Simulation summary

K2Se2S in Cmc21 by r2SCAN+rVV10 => energy above hull 32 meV/atom, cohesive energy 2.99 eV/atom, density 3.05 g/cm³